Simulation summary

Q: What does r2SCAN give for Ag1 Al3 B4 O12 (R32, #155)?
A: The energy above hull (E<sub>hull</sub>) is 59 meV atom⁻¹, the cohesive energy is 6.13 eV/atom, the DOS at the Fermi level is 0.11 per eV per atom, the γ<sub>band</sub> is 5.0 mJ/(mol K²) and the ρ<sub>calc</sub> is 3.94 g/cm³.

Task: estimate the r²SCAN+rVV10 result for In1 Ni1 Te3 Zr1 (P2<sub>1</sub>/m, #11).
Answer: energy above hull (E<sub>hull</sub>) 89 meV atom⁻¹, cohesive energy 4.10 eV/atom, DOS at the Fermi level 0.43 per eV per atom, γ<sub>band</sub> 6.12 mJ/(mol K²), ρ<sub>calc</sub> 6.60 g/cm³ and formation energy per atom including spin-orbit coupling -0.589 eV/atom

Task: estimate the r2SCAN result for Ag4 Ca3 In1 (P4/mmm, #123).
Answer: energy above hull (E<sub>hull</sub>) 99 meV atom⁻¹, cohesive energy 2.78 eV/atom, DOS at the Fermi level 0.50 per eV per atom, γ<sub>band</sub> 9.36 mJ/(mol K²) and ρ<sub>calc</sub> 5.92 g/cm³

Q: What does r2SCAN give for ThMn2Si2 (I4/mmm)?
A: The energy above hull (E<sub>hull</sub>) is 0.0 meV atom⁻¹, the cohesive energy is 4.98 eV/atom, the DOS at the Fermi level is 0.36 per eV per atom, the γ<sub>band</sub> is 4.25 mJ/(mol K²), the ρ<sub>calc</sub> is 7.49 g/cm³ and the formation energy per atom including spin-orbit coupling is -0.640 eV/atom.

Task: estimate the r2SCAN result for Al8 Ca3 Zn3 (Immm, #71).
Answer: energy above hull (E<sub>hull</sub>) 86 meV atom⁻¹, cohesive energy 3.05 eV/atom, DOS at the Fermi level 0.33 per eV per atom, γ<sub>band</sub> 10.9 mJ/(mol K²) and ρ<sub>calc</sub> 3.23 g/cm³

Task: estimate the r2SCAN result for As1 Ni1 P2 Si1 (Cm, #8).
Answer: energy above hull (E<sub>hull</sub>) 80 meV atom⁻¹, cohesive energy 4.03 eV/atom, DOS at the Fermi level 0.30 per eV per atom, γ<sub>band</sub> 3.60 mJ/(mol K²) and ρ<sub>calc</sub> 4.56 g/cm³

In experiments on Zr (P6/mmm), the density is 6.59 g/cm³ (ω). In experiments on Zr (P63/mmc), the Sommerfeld coefficient is 2.8 mJ/(mol K²) (normal state, high-purity sample, low-temperature calorimetry). In experiments on Zr (α, P63/mmc), the cohesive energy is 141.6 kcal/mol, or 6.14 eV per atom (standard sublimation enthalpy).
Q: What does r2SCAN give for omega-phase zirconium (Zr)?
A: The energy above hull (E<sub>hull</sub>) is 0.0 meV atom⁻¹, the cohesive energy is 5.69 eV/atom, the DOS at the Fermi level is 0.87 per eV per atom, the γ<sub>band</sub> is 2.04 mJ/(mol K²) and the ρ<sub>calc</sub> is 6.55 g/cm³.

Q: What does r2SCAN give for Cu1 S3 Ti1 (Pnma, #62)?
A: The energy above hull (E<sub>hull</sub>) is 73 meV atom⁻¹, the cohesive energy is 4.43 eV/atom, the DOS at the Fermi level is 0.54 per eV per atom, the γ<sub>band</sub> is 6.35 mJ/(mol K²) and the ρ<sub>calc</sub> is 3.60 g/cm³.

Q: What does r2SCAN give for Pd5ZnAs (P4/mmm)?
A: The energy above hull (E<sub>hull</sub>) is 0.0 meV atom⁻¹, the cohesive energy is 3.98 eV/atom, the DOS at the Fermi level is 0.31 per eV per atom, the γ<sub>band</sub> is 5.04 mJ/(mol K²) and the ρ<sub>calc</sub> is 10.37 g/cm³.

Task: estimate the r²SCAN+rVV10 result for Cl9 Cs3 Na1 Sc2 (P-3m1, #164).
Answer: energy above hull (E<sub>hull</sub>) 17 meV atom⁻¹, cohesive energy 4.01 eV/atom, DOS at the Fermi level 0.24 per eV per atom, γ<sub>band</sub> 8.4 mJ/(mol K²) and ρ<sub>calc</sub> 3.30 g/cm³

Task: estimate the r²SCAN+rVV10 result for Bi2 Pt1 Se1 (R-3m, #166).
Answer: energy above hull (E<sub>hull</sub>) 98 meV atom⁻¹, cohesive energy 3.73 eV/atom, DOS at the Fermi level 0.42 per eV per atom, γ<sub>band</sub> 4.00 mJ/(mol K²), ρ<sub>calc</sub> 11.53 g/cm³ and formation energy per atom including spin-orbit coupling -0.158 eV/atom

Q: What does r2SCAN give for NiRhAl2 (P4/mmm)?
A: The energy above hull (E<sub>hull</sub>) is 48 meV atom⁻¹, the cohesive energy is 5.19 eV/atom, the DOS at the Fermi level is 0.51 per eV per atom, the γ<sub>band</sub> is 4.80 mJ/(mol K²) and the ρ<sub>calc</sub> is 7.10 g/cm³.

Task: estimate the r2SCAN result for C2 P1 S1 Zr4 (P-6m2, #187).
Answer: energy above hull (E<sub>hull</sub>) 29 meV atom⁻¹, cohesive energy 6.93 eV/atom, DOS at the Fermi level 0.38 per eV per atom, γ<sub>band</sub> 7.12 mJ/(mol K²) and ρ<sub>calc</sub> 5.99 g/cm³

Task: estimate the r2SCAN result for Al1 Pd1 Ta1 (I4mm, #107).
Answer: energy above hull (E<sub>hull</sub>) 64 meV atom⁻¹, cohesive energy 5.77 eV/atom, DOS at the Fermi level 0.35 per eV per atom, γ<sub>band</sub> 2.52 mJ/(mol K²), ρ<sub>calc</sub> 11.29 g/cm³ and formation energy per atom including spin-orbit coupling -0.553 eV/atom

Q: What does r2SCAN give for LaPt2In2 (I4/mmm)?
A: The energy above hull (E<sub>hull</sub>) is 25 meV atom⁻¹, the cohesive energy is 4.93 eV/atom, the DOS at the Fermi level is 0.64 per eV per atom, the γ<sub>band</sub> is 7.60 mJ/(mol K²), the ρ<sub>calc</sub> is 11.13 g/cm³ and the formation energy per atom including spin-orbit coupling is -0.895 eV/atom.

Q: What does r2SCAN give for Au4 Zr3 (I4/mmm, #139)?
A: The energy above hull (E<sub>hull</sub>) is 19 meV atom⁻¹, the cohesive energy is 5.02 eV/atom, the DOS at the Fermi level is 0.43 per eV per atom, the γ<sub>band</sub> is 7.07 mJ/(mol K²), the ρ<sub>calc</sub> is 12.97 g/cm³ and the formation energy per atom including spin-orbit coupling is -0.648 eV/atom.